Computed values

At the r2SCAN+rVV10 level, PdScO2 (palladium scandium oxide) [P63/mmc] shows a unit cell volume of 103.4 Å³ and a number of formula units Z of 2. At the vdW-DF2 level, Ag3Au3H4F2 [Cm] shows a unit cell volume (24 atoms) of 393.0 Å³. At the rVV10 level, AuInF5 (gold indium fluoride) [P4/n] shows a unit cell volume (14 atoms) of 216.3 Å³. At the PET-OMAD-S (machine-learned potential) level, La3In3Se2S4 [P1] shows a unit cell volume (Z = 1) of 330.6 Å³. At the DFT (PBEsol) level, Li2CaI4 (lithium calcium iodide) [C2/m] shows a cell volume (14 atoms) of 492.7 Å³ and a volume per atom of 35.19 Å³. According to DFT (PBEsol), Ti3MnO8 [Cm] has a cell volume of 275.6 Å³, a number of atoms in the cell of 24 and a volume per atom of 11.48 Å³. At the DFT (PBEsol) level, HfSe2 [P21/c] shows a cell volume of 267.3 Å³, a number of atoms in the cell of 12 and a volume per atom of 22.28 Å³. At the PET-OMat-S+D3(BJ) (machine-learned potential) level, MgAl2Se4 [I422] shows a volume of the conventional unit cell of 316.8 Å³ and a number of formula units Z of 2.